We ran DFT (r2SCAN) on CaNbF7 (P21/m) and found that its mean Bader basin volume (Ca) is 11.8 Å³, its mean Bader basin volume (Nb) is 8.4 Å³ and its mean Bader basin volume (F) is 12.6 Å³. We ran r2SCAN+rVV10 on La₃Sb (Pm-3m, cubic) and found that its mean Bader basin volume (La) is 27.8 Å³ and its mean Bader basin volume (Sb) is 39.6 Å³.